rhombohedral ScMg<sub>2</sub>Ni<sub>7</sub>B<sub>2</sub> in R-3m, no. 166 / r2SCAN / unit-cell volume (hexagonal axes) 420.8 Å³ / number of formula units Z 3
monoclinic Co<sub>2</sub>FeRuS<sub>5</sub> in C2/m, no. 12 / r²SCAN+rVV10 / volume of the unit cell 595.4 Å³ / number of formula units Z 4 / volume per atom 16.54 Å³
triclinic CuMnSe<sub>2</sub> in P1, no. 1 / r2SCAN / unit-cell volume 161.5 Å³ / number of atoms in the cell 8
rhombohedral WMoS<sub>4</sub> in R3m, no. 160 / PET-OMat-S+D3(BJ) (machine-learned potential) / volume of the conventional unit cell (hexagonal axes) 315.7 Å³ / number of formula units Z 3